Calculated properties

Crystal & Space group & Case & Method & Energy of substitution [eV] \\
\hline
NbS & P3m1 & Ni substituting for Nb, 1 in 18 & PET-OMat-S (machine-learned potential) & 0.9 \\